Simulation summary

[DFT (r2SCAN)] HfV26 [Im-3m]: cell volume (54 atoms) = 754.9 Å³
[DFT (r2SCAN)] In4As3Bi [P-43m]: cell volume V = 246.6 Å³, number of formula units Z = 1
[DFT (r2SCAN)] HgSb2 [P-3m1]: unit cell volume = 89.27 Å³, number of atoms in the cell = 3
[DFT-PBE] Ti2CSi [R-3m]: unit cell volume (hexagonal axes, 12 atoms) = 157.4 Å³, volume per atom = 13.12 Å³
[DFT (r2SCAN)] Y6ZnGa2 [Immm]: cell volume = 970.9 Å³, number of atoms in the cell = 36
[PET-OMAD-S (machine-learned potential)] Mg3SbAs5 [Cc]: cell volume V (Z = 4) = 802.2 Å³
[DFT-PBEsol] PbS [P63/mmc]: volume of the unit cell = 125.3 Å³, number of formula units Z = 2
[PET-MAD-S 1.6 (machine-learned potential)] Hf2ZnIn [P4/mmm]: volume of the unit cell = 77.74 Å³, number of formula units Z = 1
[r2SCAN+SOC] RuPtP [F-43m]: conventional cell volume = 172.6 Å³, number of formula units Z = 4, volume per atom = 14.38 Å³
[PET-OMat-S (machine-learned potential)] PtNi3 [C2/c]: cell volume V = 194.4 Å³, number of formula units Z = 4
[DFT-PBEsol] Sr3Ir4Zn4 [I-43m]: conventional cell volume (22 atoms) = 460.5 Å³
[DFT (r2SCAN)] Li2Ni2N [P4/mmm]: conventional cell volume = 53.15 Å³, number of atoms in the cell = 5
[DFT-PBEsol] Sn2GeSi [Pmm2]: conventional cell volume (4 atoms) = 110.4 Å³
[DFT-PBEsol] anatase TiO2 [I41/amd]: volume of the conventional unit cell = 136.8 Å³, number of formula units Z = 4
[PBE0] RbMg2Zn2As3 [P-4m2]: cell volume (Z = 1) = 193.1 Å³
[TM] Li2ThBi2 [P-3m1]: unit cell volume (Z = 1) = 137.4 Å³